Calculated properties

[r²SCAN+rVV10] BeS (P6_3mc, hexagonal): heat of formation = -1.2 eV atom⁻¹; vs experimental value: BeS (F-43m): formation enthalpy = -56.1 kcal/mol (298 K)
[r2SCAN] BaCsH6Ir (P6_3mc, hexagonal): heat of formation = -0.6 eV atom⁻¹
[r2SCAN] N6Th3Ti2 (I4/mmm, tetragonal): heat of formation = -1.8 eV atom⁻¹
[HSE06] chalcopyrite As2CdSi (I-42d, tetragonal): heat of formation = -0.2 eV atom⁻¹; vs experimental value: formation enthalpy = -74.5 kJ/mol
[PBE] Ti3Nb5 (Im-3m): heat of formation = 0.1 eV atom⁻¹
[r2SCAN] NiSbAs (Pmn21): heat of formation = -0.2 eV atom⁻¹
[r²SCAN+rVV10] AuBiCa (P4/nmm, tetragonal): heat of formation = -0.7 eV atom⁻¹
[r²SCAN+rVV10] CdCuP2Y (P2_1/m, monoclinic): heat of formation = -0.8 eV atom⁻¹
[PBEsol] RhIrAl2 (P4/mmm): heat of formation = -1.0 eV atom⁻¹
[TPSS] SrSbFeMnO6 (R3) (remark: doubtful: it includes the strain energy of another functional's geometry): heat of formation = -1.7 eV atom⁻¹
[PBEsol] Ca2O6TiV (P4/mmm, tetragonal) (remark: doubtful): heat of formation = -3.0 eV atom⁻¹
[HSEsol] ordered ZrBr0.5Cl1.5 (R3m, rhombohedral): heat of formation = -1.8 eV atom⁻¹
[r²SCAN+rVV10] GeNa2S3 (Cmc2_1, orthorhombic): heat of formation = -1.0 eV atom⁻¹
[r2SCAN] Al8LuNi4 (I4/mmm, tetragonal): heat of formation = -0.6 eV atom⁻¹
[r²SCAN+rVV10] BaZn2 (P6/mmm, hexagonal): heat of formation = -0.2 eV atom⁻¹
[r²SCAN+rVV10+SOC] Ag2InAu (P4/mmm): heat of formation = -0.1 eV atom⁻¹
[LDA] Cd2HgS3 (I-4m2, tetragonal) (remark: doubtful: it includes the strain energy of another functional's geometry): heat of formation = -0.5 eV atom⁻¹
[r2SCAN] Tm2Ir3Al (P63/mmc): heat of formation = -1.1 eV atom⁻¹
[r2SCAN] AsKP2Zn4 (R3m, rhombohedral): heat of formation = -0.4 eV atom⁻¹
[r²SCAN+D3(BJ)] In6SSe5 (Cm, monoclinic): heat of formation = -0.7 eV atom⁻¹
[PBEsol] CMo2N2Nb (I4mm, tetragonal): heat of formation = -0.5 eV atom⁻¹
[r2SCAN] C14 Be2V, spin polarization neglected: heat of formation = -0.2 eV atom⁻¹
[r2SCAN] Hg7Sb2OF14 (P1): heat of formation = -1.8 eV atom⁻¹
[PBE] PtSiU (Pnma, orthorhombic): heat of formation = -0.7 eV atom⁻¹
[r2SCAN] Br2Ca (C2/c, monoclinic): heat of formation = -2.3 eV atom⁻¹; vs experimental value: Br2Ca (Pnnm): formation enthalpy = -682.8 kJ/mol
[r2SCAN] Bi4O24Si9 (P-6, hexagonal): heat of formation = -2.6 eV atom⁻¹
[r2SCAN] H4Li2Mn (I4/mmm, tetragonal): heat of formation = -0.2 eV atom⁻¹
[MACE-MPA-0 (machine-learned potential)] N2RuV (P-6m2, hexagonal): heat of formation = -0.2 eV atom⁻¹
[r²SCAN+rVV10] ordered LuI1.5Cl1.5 (R32, rhombohedral): heat of formation = -2.0 eV atom⁻¹
[r2SCAN] AsCo6Re6 (R-3m, rhombohedral): heat of formation = 0.1 eV atom⁻¹
[r²SCAN+rVV10] F6GePd (R-3, rhombohedral): heat of formation = -2.2 eV atom⁻¹
[LDA] rocksalt SeY (Fm-3m, cubic): heat of formation = -1.9 eV atom⁻¹